DFT results

- Mn3Fe2Pt in P3m1: DFT (r2SCAN) (remark: not the ground state) unit cell volume (Z = 1) 85.73 Å³, volume per atom 14.29 Å³
- SnSiSe4 in P-3m1, #164: DFT-PBE cell volume (12 atoms) 550.5 Å³